formula, symmetry, system, theory, remark, result, measured
AgAu5Zn2, Immm, -, r²SCAN, -, E above hull 50 meV atom⁻¹; E_coh 2.97 eV atom⁻¹; density of states at the Fermi level 0.28 per eV per atom; γ_band 5.20 mJ/(mol K²); volumetric mass density 15.03 g/cm^3; formation energy per atom including spin-orbit coupling -0.112 eV atom⁻¹, -
melt-quenched amorphous 84SiO2-16SrO (mol%), -, -, r2SCAN+rVV10, a learned potential made the glass, vibrational entropy at 300 K 1.90 k_B per atom; ZPVE 98.2 meV atom⁻¹, -
Os2Ni9As, "P4/mmm, no. 123", -, PBEsol+DMFT, -, Sommerfeld coefficient 62.50 mJ/(mol K²), -
LuRhH6, "R-3m, no. 166", -, r²SCAN, -, lowest optical phonon frequency at Γ (imaginary shown as negative) 71.10 1/cm; αV/3 (300 K) 20.72 ppm/K; α⊥c(300 K) 41.81 ppm/K; c-axis coefficient of thermal expansion (CTE) at room temperature -21.45 ppm/K; Grüneisen parameter at room temperature 2.190; isobaric heat capacity at room temperature 97.36 J/(mol K), -
Sr3Cu2FeO9, "P-3m1, no. 164", -, r²SCAN, -, E above hull 73 meV atom⁻¹; E_coh 4.69 eV atom⁻¹; density of states at the Fermi level 0.44 per eV per atom; γ_band 15.6 mJ/(mol K²); volumetric mass density 5.80 g/cm^3, -
Pb7Sb2F20, "C2/m, no. 12", -, "a learned potential, harmonic, on a structure that the potential relaxed and DFT didn't", -, "upper-to-lower edge frequency ratio of the lowest phonon band gap (machine-learning potential, 1 if no gap) 1.08; zero-point vibrational energy (ZPVE) from a machine-learning interatomic potential 33.8 meV atom⁻¹; vibrational contribution to the entropy at T = 298 K (ML potential) 1030 J/(mol K)", -
Hf6FeSe2, "P-62m, no. 189", -, r²SCAN, -, E above hull 96 meV atom⁻¹; E_coh 5.89 eV atom⁻¹; density of states at the Fermi level 0.47 per eV per atom; γ_band 9.90 mJ/(mol K²); volumetric mass density 12.71 g/cm^3; formation energy per atom including spin-orbit coupling -0.569 eV atom⁻¹, -
Ni4Au3, "I4/mmm, no. 139", -, PBEsol+DMFT, -, Sommerfeld coefficient 84.56 mJ/(mol K²), -
perovskite RbPdF3, -, -, r²SCAN, -, heat capacity at constant volume (50 K) 39.0 J/(mol K); heat capacity at constant volume (100 K) 75.0 J/(mol K); heat capacity at constant volume (200 K) 104.0 J/(mol K); heat capacity at constant volume (298 K) 114.0 J/(mol K); heat capacity at constant volume (600 K) 121.5 J/(mol K); heat capacity at constant volume (1000 K) 123.5 J/(mol K), -
PdPtZn, Cmcm, -, r²SCAN, -, E above hull 7 meV atom⁻¹; E_coh 4.21 eV atom⁻¹; density of states at the Fermi level 0.41 per eV per atom; γ_band 2.88 mJ/(mol K²); volumetric mass density 14.15 g/cm^3; formation energy per atom including spin-orbit coupling -0.441 eV atom⁻¹, -
Fe4Co, "P-3m1, no. 164", -, PBEsol+DMFT, -, Sommerfeld coefficient 23.180 mJ/(mol K²), -
HfTiAl2, P4/mmm, -, r²SCAN, -, E above hull 54 meV atom⁻¹; E_coh 4.97 eV atom⁻¹; density of states at the Fermi level 0.66 per eV per atom; γ_band 6.24 mJ/(mol K²); volumetric mass density 6.68 g/cm^3; formation energy per atom including spin-orbit coupling -0.415 eV atom⁻¹, -
a-Fe48P25Co22Si5, -, -, r²SCAN, a learned potential made the glass, vibrational entropy at 300 K 3.27 k_B per atom; ZPVE 42.3 meV atom⁻¹, -
La2Ni3AlSn4, "P-4m2, no. 115", -, r²SCAN, -, E above hull 126 meV atom⁻¹; E_coh 4.41 eV atom⁻¹; density of states at the Fermi level 0.43 per eV per atom; γ_band 10.1 mJ/(mol K²); volumetric mass density 7.54 g/cm^3; formation energy per atom including spin-orbit coupling -0.567 eV atom⁻¹, -
AlH3, Cmcm, -, r²SCAN, -, heat capacity at constant volume (50 K) 2.4 J/(mol K); heat capacity at constant volume (100 K) 10.4 J/(mol K); heat capacity at constant volume (200 K) 25.2 J/(mol K); heat capacity at constant volume (298 K) 38.8 J/(mol K); heat capacity at constant volume (600 K) 66.8 J/(mol K); heat capacity at constant volume (1000 K) 83.6 J/(mol K), "AlH3 (hexagonal, R-3c): heat capacity = 9.61 cal/(mol K) (298.15 K, calorimetry)"
Zr5RhZn4, "P4/mmm, no. 123", -, r²SCAN, -, E above hull 20 meV atom⁻¹; E_coh 4.39 eV atom⁻¹; density of states at the Fermi level 0.42 per eV per atom; γ_band 10.0 mJ/(mol K²); volumetric mass density 7.48 g/cm^3, -
ilmenite-type NiMnO3, "R-3, no. 148", -, r2SCAN+U, -, heat capacity at constant volume (50 K) 5.5 J/(mol K); heat capacity at constant volume (100 K) 25.5 J/(mol K); heat capacity at constant volume (200 K) 65.5 J/(mol K); heat capacity at constant volume (298 K) 89.0 J/(mol K); heat capacity at constant volume (600 K) 114.0 J/(mol K); heat capacity at constant volume (1000 K) 120.5 J/(mol K), -
SrBi2NiSe5, "P2_1/m, no. 11", -, "PET-OMat, harmonic, on a structure that the potential relaxed and DFT didn't", -, "upper-to-lower edge frequency ratio of the lowest phonon band gap (machine-learning potential, 1 if no gap) 1; zero-point vibrational energy (ZPVE) from a machine-learning interatomic potential 20.7 meV atom⁻¹; vibrational contribution to the entropy at T = 298 K (ML potential) 397.8 J/(mol K)", -
Ti6MoSb2, "P-62m, no. 189", -, r²SCAN, -, E above hull 105 meV atom⁻¹; E_coh 4.62 eV atom⁻¹; density of states at the Fermi level 0.82 per eV per atom; γ_band 17.28 mJ/(mol K²); volumetric mass density 6.37 g/cm^3; formation energy per atom including spin-orbit coupling -0.306 eV atom⁻¹, -
Sc2MoAl2Ga, C2/m, -, PBEsol+DMFT, -, Sommerfeld coefficient 12.828 mJ/(mol K²), -
PrCoGa, "Pnma, no. 62", -, r²SCAN, -, E above hull 90 meV atom⁻¹; density of states at the Fermi level 0.55 per eV per atom; γ_band 3.87 mJ/(mol K²); volumetric mass density 7.52 g/cm^3; net magnetisation without the 4f contribution 0.00 μB per formula unit, -
W4Nb3, R-3m, -, PBEsol+DMFT, -, Sommerfeld coefficient 7.651 mJ/(mol K²), -
Hf2MoIn, "P4/mmm, no. 123", pressurized to 6 GPa, PBEsol+DMFT, -, Sommerfeld coefficient 5.400 mJ/(mol K²), -
Li7Ba2, "R-3m, no. 166", -, r²SCAN, -, E above hull 11 meV atom⁻¹; E_coh 1.67 eV atom⁻¹; density of states at the Fermi level 0.65 per eV per atom; γ_band 13.86 mJ/(mol K²); volumetric mass density 1.88 g/cm^3, -